DFT (PBEsol) gives CdPbAs$_{2}$ in I$\bar{4}$2d, No. 122 a cell volume (16 atoms) of 471.2 Å³.
r2SCAN+rVV10 gives Mn$_{2}$AlO$_{6}$ in P$\bar{3}$1m, No. 162 a volume of the conventional unit cell of 80.02 Å³ and a number of atoms in the cell of 9.
DFT (PBEsol) gives L21 Cu$_{2}$NiSn a cell volume (16 atoms) of 213.3 Å³ and a volume per atom of 13.33 Å³.
r2SCAN meta-GGA gives SrTa$_{4}$O$_{10}$ in P1, No. 1 a volume of the unit cell (15 atoms) of 188.7 Å³ and a volume per atom of 12.58 Å³.
r2SCAN+rVV10 predicts that CsAgCl$_{4}$ in C2/c, No. 15 has a unit cell volume of 701.3 Å³ and a number of formula units Z of 4.
r2SCAN meta-GGA predicts that HfZr4C4 in C2/c has a conventional cell volume of 1041 Å³, a number of atoms in the cell of 72 and a volume per atom of 14.46 Å³.
r2SCAN+rVV10 gives Ga$_{2}$TeS$_{2}$ in I4$_{1}$md, No. 109 a unit cell volume of 507.0 Å³ and a number of atoms in the cell of 20.
r2SCAN meta-GGA gives AcAuAl in Imm2 a conventional cell volume (12 atoms) of 307.0 Å³.
r2SCAN meta-GGA gives In$_{4}$Sb$_{3}$P in P$\bar{4}$3m, No. 215 a cell volume (8 atoms) of 261.2 Å³.
r2SCAN meta-GGA gives Ir$_{2}$Si in P$\bar{6}$2m, No. 189 a unit-cell volume of 125.1 Å³ and a number of atoms in the cell of 9.
DFT-LDA gives TaNbWS6 in Cm a volume of the unit cell (18 atoms) of 323.8 Å³.
Stillinger-Weber (force field) gives Cd4Hg2SSe5 in P1 a volume of the unit cell (Z = 1) of 328.0 Å³.
Stillinger-Weber (force field) predicts that HgZn$_{2}$CdSSe$_{3}$ in Cm, No. 8 has a unit cell volume of 391.8 Å³ and a number of formula units Z of 2.
r2SCAN meta-GGA predicts that Zn2Ga6Al in R3 has a unit-cell volume (hexagonal axes, 27 atoms) of 481.1 Å³.
r2SCAN+rVV10 gives mercury indium selenide in P$\bar{4}$2m, No. 111 a cell volume V (Z = 1) of 200.2 Å³.
DFT (PBEsol) gives BeHg$_{3}$Se$_{2}$Te$_{2}$ in Pmm2, No. 25 a unit cell volume of 225.4 Å³ and a number of formula units Z of 1.